Q: What does DFT-r2SCAN give for CoNi2Ga (P4/mmm)?
A: The unit cell volume (4 atoms) is 45.50 Å³ and the volume per atom is 11.37 Å³.

Task: estimate the DFT-r2SCAN result for MnP-type CrP.
Answer: unit cell volume (Z = 4) 95.73 Å³

Q: What does DFT-PBE give for zirconium bismuth arsenide (Zr₅Bi₃As) (P6₃/mcm)?
A: The unit cell volume (18 atoms) is 409.0 Å³.

Task: estimate the r2SCAN+D3(BJ) result for Sb8Se5STe6 (Cm).
Answer: unit cell volume (40 atoms) 1180 Å³